Simulation summary

| Crystal | Space group | Method | Remark | BSE absorption cross-section at the first O K-edge peak [Mb] |
|---|---|---|---|---|
| GaSm3O6 | Cmc21, orthorhombic | the Bethe-Salpeter equation for an X-ray absorption spectrum (on r²SCAN's bands) | at one of O's 4 sites | 1.76 |
| HgCrO4 | Cmcm | the Bethe-Salpeter equation for an X-ray absorption spectrum (on r²SCAN's bands) | at one of O's 2 sites | 2.93 |